Calculated properties

Within HSE06 hybrid DFT, O7Ti4 (space group P1) is found to have a calculated bandgap energy of 1.21 eV. Measurements on O7Ti4 (phase not stated) find an optical gap of 0.25 eV (low-temperature phase, approximate, optical absorption onset).

YB4(110) on a CdCl2(0001) substrate was studied in r²SCAN+rVV10, where its shortest film–substrate distance equals 2.75 Å and its interface dipole Δ equals -1.21 eV.